Calculated properties

| formula | symmetry | method | result |
|---|---|---|---|
| Ni5PbSi | P4/mmm | r2SCAN | cell volume V 89.78 Å³; number of formula units Z 1 |
| GaLi6Si | Cm | r2SCAN | conventional cell volume 245.3 Å³; number of atoms in the cell 16 |